Calculated properties

A Nb-on-Ti substitution (Nb_{Ti}) in Ruddlesden–Popper Sr3Ti2O7 (space group I4/mmm) was studied in DD-RSH-CAM, where its zero-phonon energy for hole capture at a centre of charge 0 equals 4.18 eV, its mean phonon energy of the q → q + 1 hole-capture transition with q = 0 equals 94 meV and its emission peak energy for radiative hole capture in charge state 0 equals 3.48 eV. CaPtSb (space group Pnma) was studied in DFT (r2SCAN), where its Im ε_inter at ħω = 3 eV equals 11 and its Im ε_inter at ħω = 5 eV equals 6.6. Within TASK, bridgmanite (magnesium metasilicate) (space group Pnma) is found to have a theoretical widest band gap in the vicinity of the Fermi level of 8.490 eV and a theoretical electronic gap between occupied and empty levels of 8.490 eV. Measurements on MgSiO3 (enstatite, Pbca) find a band gap of 8.8 eV (300 K, normal-incidence specular reflectance). The (110) surface of CuMg2AlSe4 (space group Pmn21) was studied in r2SCAN+rVV10, where its E_vac − E_VBM equals 5.39 eV. Ga2Al2B2As5P (space group C2) was studied in hybrid DFT (HSE06), where its V/N equals 19.1 Å³ per atom. Within DFT (r2SCAN), Cu2ZrSeS2 (space group C2/m) is found to have a Fröhlich polaron constant α of conduction electrons of 0.717, an electron-polaron binding energy Eb of 20 meV, an electron polaron mass of 0.92 m₀, a hole Fröhlich coupling constant of 0.607, a hole polaron binding energy of 17 meV and an effective mass of the hole polaron of 0.65 m₀. Within DFT (LDA), AgSbS (space group Pmn2_1) is found to have a min. optical phonon freq. at Γ (imag. as negative) of 32.68 1/cm. Fe3ZnC (space group R-3m) was studied in DFT (r2SCAN), where its C-site Vzz equals -0.17 ×10²¹ V/m² and its ηQ(C) equals 0.00.